cubic CuAl5S8 (space group F-43m, cubic); DFT (r2SCAN) (remark: signs depend on the cell's orientation); piezoelectric charge coefficient d14 -0.8 pC/N
α-Na2S2; DFT (r2SCAN) (remark: signs depend on the cell's orientation); piezoelectric charge coefficient d11 -1.7 pC/N
orthorhombic La3VO6 (space group Cmc2_1, orthorhombic); r2SCAN+U and HSE06 (remark: signs depend on the cell's orientation); piezoelectric charge coefficient d15 4.7 pC/N; piezoelectric charge coefficient d24 -1.8 pC/N; piezoelectric charge coefficient d31 -1.2 pC/N; piezoelectric charge coefficient d32 -2.4 pC/N; piezoelectric charge coefficient d33 1.6 pC/N